Cs2NpF7 (space group C2/c) | r2SCAN+U | magnetisation 0.13 T
Co4NiIr3 (space group C2/m) | r2SCAN meta-GGA | magnetisation 1.33 T | spin polarisation at Fermi level -46 %
Pd3AgAu (space group C2/m) | r2SCAN meta-GGA | magnetisation 0.033 T | spin polarisation at Fermi level -27 %
C10H12CuN8S2 (space group P2_1/c) | r2SCAN+rVV10 | magnetisation 0.033 T
LiAg2CuCl6 (space group P1) | r2SCAN meta-GGA | magnetisation 0.00 T | spin polarisation at Fermi level -3 %
Mn3O4F2 (space group P2_1/c) | r2SCAN+U | magnetisation 1.38 T | spin polarisation at Fermi level 100 %
UNpCl6 (space group R-3) | r2SCAN+U | magnetisation 0.32 T
VWSn (space group I4/mmm) | r2SCAN meta-GGA | magnetisation 0.17 T | spin polarisation at Fermi level -43 %
TlUBr4 (space group C2/c) | r2SCAN+U | magnetisation 0.17 T
Cs3Ag2CuF9 (space group P-3m1) | r2SCAN meta-GGA | magnetisation 0.046 T | spin polarisation at Fermi level 73 %
TiRuC (space group P-62m) | r2SCAN meta-GGA | magnetisation 0.030 T | spin polarisation at Fermi level 9 %
Ni6IrPd (space group P4/mmm) | r2SCAN meta-GGA | magnetisation 0.76 T | spin polarisation at Fermi level -69 %
K3Pb2US6 (space group C2/m) | r2SCAN+rVV10 | magnetisation 0.036 T
LiNpO2(AsO4) (space group P-1) | r2SCAN meta-GGA | magnetisation 0.091 T
Ta2Ni3Si (space group R-3m) | r2SCAN meta-GGA | magnetisation 0.42 T | spin polarisation at Fermi level 8 %
Mn6O7F5 (space group P1) | r2SCAN+U | magnetisation 0.89 T